First-principles data

Crystal	Space group	Method	Result
YNi2Mg3	P6/mmm	r2SCAN-L	unit cell volume (Z = 1) 109.9 Å³
SmTaON2	Pmn21	r²SCAN	unit cell volume 253.6 Å³; number of atoms in the cell 20